formula	symmetry	system	method	result
Y5ZrAs6	C2/m	-	DFT-r2SCAN	intraband plasma frequency 3.19 eV; RMS Fermi velocity 7.17 ×10⁵ m/s; figure of merit ρ0λ 35.3 ×10⁻¹⁶ Ω m²; minimum plasma frequency 3.08 eV; maximum plasma energy ħω_p 3.35 eV; electrical resistivity times electron mean free path (ρ·λ) for transport along the best axis 31.9 ×10⁻¹⁶ Ω m²
As₂SSe₂	C2/m	P = 2 GPa	r2SCAN+D3(BJ)	V/N 21.9 Å³ per atom
Al2InSe2S2	Cm	-	DFT-PBEsol	transverse acoustic velocity vT in polycrystalline form 2.741 km/s; elastic-constant Debye temperature TD 333.3 K
(001) ZrMoGe surface	Pnma	t_film = 4.1 Å	DFT-HSE06	E_vac − EF 4.33 eV
Ni₄Au₃	I4/mmm	-	PBEsol+DMFT	largest lasting magnetic moment of any d shell in the paramagnetic regime 0.394 μ_B; highest instantaneous on-site magnetic moment of the d electrons 1.026 μ_B; ratio of the quasiparticle effective mass to the band mass 2.607
Tl₂GeSe₃	P1̄	missing Tl atom, 2i site at (0.25, 0.18, 0.89)	r2SCAN+rVV10 with HSE06 band edges	acceptor ionization energy (0/-) 0.02 eV; (0/-) acceptor level below the conduction band 1.58 eV
InPSe3S	P1	electrons	r2SCAN + spin-orbit coupling	Seebeck coefficient at 300 K and a carrier concentration of 1e+18 cm⁻³ -483 μV/K; Seebeck coefficient at 300 K and a carrier concentration of 1e+19 cm⁻³ -288 μV/K; Seebeck coefficient at 300 K and a carrier concentration of 1e+20 cm⁻³ -116 μV/K; Seebeck coefficient at 300 K and a carrier concentration of 1e+21 cm⁻³ -41 μV/K
Sc₂CoRhGa₄	Amm2	-	DFT-r2SCAN	Sc 3d electron count per atom (filled states) 1.8; centroid of the occupied Sc 3d PDOS (EF = 0) -2.03 eV; Co 3d electron count per atom (filled states) 7.9; centroid of the occupied Co 3d PDOS (EF = 0) -1.53 eV; Rh 4d electron count per atom (filled states) 8.4; centroid of the occupied Rh 4d PDOS (EF = 0) -2.77 eV